Calculated properties

crystal & space group & system & method & remark & result & measured \\
\hline
Cd2K6O5 & Cm, #8 & - & r2SCAN & - & energy above hull 59 meV/atom; cohesive energy 2.87 eV/atom; density 3.18 g/cm³ & - \\
C5Hf3MoV & Cm, #8 & - & r2SCAN & - & density 10.90 g/cm³; mean distance to the nearest neighbour 2.188 Å; lattice constant a 10.01 Å; lattice constant b 4.507 Å; lattice constant c 7.084 Å; β of the conventional cell 134.9 ° & - \\
ZnAl10O16 & R3m & - & r2SCAN with independent particles and HSE06's gap, where absorption reaches 1 per μm & by direct transitions alone, 0.19 eV above the indirect gap & photon energy at which absorption reaches 1 per μm 6.62 eV & - \\
Sb2Se2Te & R-3m, #166 & vacant Se site, optimal growth conditions for forming the defect & r2SCAN+rVV10 with HSE06 band edges & further charges may be stable & formation energy with Fermi level in mid gap 0.84 eV & - \\
C4IrSr3 & C2/m, #12 & - & r2SCAN & - & permittivity at 633 nm (ε1) 10; permittivity at 633 nm (ε2) 7.9 & - \\
orthorhombic PtGe(101) contact on rhombohedral Al2O3(01-12) & - & - & r2SCAN+rVV10 with HSE06 band edges & this method failed a lab check: a barrier's change between two metals on one substrate & electron barrier 4.24 eV; hole barrier 3.96 eV & - \\
film of cubic Nb3Al2C(100) on hexagonal Nb5N6(10-10) & - & - & r2SCAN+rVV10 & - & work of separation 3.83 J/m²; shortest distance across 1.90 Å; contact potential 0.423 eV & - \\
ferroelectric lithium niobate & - & In replacing Li, optimal growth conditions for forming the defect & r2SCAN with HSE06 band edges & further charges may be stable & formation energy with Fermi level in mid gap -1.65 eV & - \\
Mn3(BO3)2 & Pnnm & - & r2SCAN+U & - & Curie Weiss temperature -106 K & Curie-Weiss temperature -185 K (kotoite, polycrystal, magnetic susceptibility) \\
Mg2NiPt & I4/mmm, #139 & - & r2SCAN & - & nearest neighbours (Mg–Ni) 2.68 Å; nearest neighbours (Mg–Pt) 2.68 Å & - \\
TlVO(SO4)2 & P212121 & Cr on V's site & r2SCAN with HSE06 band edges & - & zero phonon line (electron capture at charge +1) 2.27 eV; relaxation energy (electron capture at charge +1) 0.79 eV; mean phonon energy (electron capture at charge +1) 89 meV; classical barrier to nonradiative capture (electron capture at charge +1) 0.69 eV; emission peak if radiative (electron capture at charge +1) 1.48 eV; emission width at 300 K (electron capture at charge +1) 0.65 eV & - \\
cesium tetrafluoroarsenate(III) (CsAsF4) & P2_1, #4 & - & r2SCAN & - & bulk over shear modulus 2.57; longitudinal sound speed 2.44 km/s; transverse sound speed 1.23 km/s; mean sound speed 1.38 km/s; Debye temperature 149 K; minimum lattice thermal conductivity 0.36 W/(m K) & - \\
Ba2PSbSn & P2_1/m, #11 & - & r2SCAN+SOC & The undoped crystal's own electrons and holes change the coefficient by 10 μV/K or more up to 10¹⁹ per cm³ at 300 K, up to 10²⁰ at 600 K and up to 10²⁰ at 900 K, and the second set's often at heavier doping and lower temperature too. Those values, of which some even have their sign reversed, hang on the gap, and on giving electrons and holes the same relaxation time. r2SCAN usually makes a gap too narrow. HSE06 gives these bands a gap of 0.23 eV & undoped Seebeck coefficient (third, 300 K) -132 μV/K; undoped Seebeck coefficient (third, 600 K) -121 μV/K; undoped Seebeck coefficient (third, 900 K) -118 μV/K & - \\
BaIrO6Pd & P312, #149 & - & r2SCAN & - & rms displacement at 298 K (Ba, c) 0.078 Å; rms displacement at 298 K (Ba, perpendicular to c) 0.106 Å; rms displacement at 298 K (Pd, c) 0.082 Å; rms displacement at 298 K (Pd, perpendicular to c) 0.067 Å; rms displacement at 298 K (Ir, c) 0.082 Å; rms displacement at 298 K (Ir, perpendicular to c) 0.066 Å & - \\
Dy3GaNiS7 & P6_3, #173 & - & r2SCAN & - & isochoric specific heat at 298 K 0.326 J/(g K) & - \\
KScTe2 & R-3m, #166 & - & TM & - & volume 31.7 Å³ per atom & - \\